DFT results

| crystal | method | remark | k_min(300 K) in the Cahill-Pohl model [W/m·K] | high-temperature minimum thermal conductivity (Cahill model) [W/m·K] | longitudinal sound velocity [km s⁻¹] | S-wave velocity [km s⁻¹] |
|---|---|---|---|---|---|---|
| glassy silicon aluminum oxynitride (Al/(Si+Al) = 0.48, N/(N+O) = 0.16) | r2SCAN+rVV10 | a learned potential made the glass | 1.3 | 1.7 | 7.32 | 4.18 |
| glassy silicon lanthanum oxynitride (La/(Si+La) = 0.25, N/(N+O) = 0.67) | r2SCAN+rVV10 | a learned potential made the glass | 1.2 | 1.4 | 6.73 | 3.73 |